r2SCAN+rVV10 run on monoclinic PdTiSe4 (space group #10) finished: bulk modulus B = 35 GPa
PET-MAD-S 1.6 (machine-learned potential) run on tetragonal TiTa2Si2 (space group #127) finished: bulk modulus B = 169 GPa
PET-OMat-S (machine-learned potential) run on orthorhombic NbPt (space group #62), at the lattice parameters of NbCo finished: bulk modulus B = 463 GPa
DFT-r2SCAN run on VCo2Pt6 (space group Fmmm) finished: bulk modulus B = 240 GPa
DFT-PBEsol run on orthorhombic CuAuMg6Zn4 (space group #44) finished: bulk modulus B = 52 GPa
EAM (force field) run on orthorhombic PtPdCu3 (space group #44) finished: bulk modulus B = 134 GPa
DFT-r2SCAN run on orthorhombic Sr2LaCu2GaO7 (space group #46) finished: bulk modulus B = 125 GPa
DFT-r2SCAN run on trigonal ScCu2P2 (space group #164) finished: bulk modulus B = 119 GPa
DFT-r2SCAN run on rhombohedral La4Zn3In (space group #166) finished: bulk modulus B = 48 GPa
DFT-r2SCAN run on cubic Ti4Ir7Ge6 (space group #229) finished: bulk modulus B = 220 GPa
DFT-r2SCAN run on Hf4GaSi (space group P4/mcc) finished: bulk modulus B = 137 GPa
r2SCAN+rVV10 run on hexagonal Er5Sb3 (space group #193) finished: bulk modulus B = 77 GPa
r2SCAN+rVV10 run on Sc3SiTe2 (space group C2/m) finished: bulk modulus B = 72 GPa
DFT-PBEsol run on orthorhombic Ni3Au3Pd2 (space group #21) finished: bulk modulus B = 195 GPa
DFT-r2SCAN run on cubic NbCo4Ni (space group #216) finished: bulk modulus B = 203 GPa
DFT-r2SCAN run on orthorhombic Ba5Sr12Ca (space group #65) finished: bulk modulus B = 11 GPa
DFT-r2SCAN run on tetragonal Rh3As2 (space group #115) finished: bulk modulus B = 192 GPa
DFT-r2SCAN run on tetragonal SrCoAl6 (space group #123) finished: bulk modulus B = 79 GPa
DFT-r2SCAN run on kesterite Cu2ZnSnSe4 finished: bulk modulus B = 64 GPa
DFT-HSE06 run on KRhSe2 (space group C2/m) finished: bulk modulus B = 60 GPa
r2SCAN+rVV10 run on rutile-type ZnF2 finished: bulk modulus B = 120 GPa [observed: bulk modulus = 110.54 GPa (rutile, 298 K, adiabatic, Hill average of single-crystal constants, ultrasonic pulse)]
DFT-r2SCAN run on tetragonal Sc4MgAg (space group #123) finished: bulk modulus B = 60 GPa
DFT-HSE06 run on tetragonal HfGaAl2 (space group #123) finished: bulk modulus B = 105 GPa
r2SCAN+rVV10 run on triclinic C8H22I6N2 (space group #2) finished: bulk modulus B = 12 GPa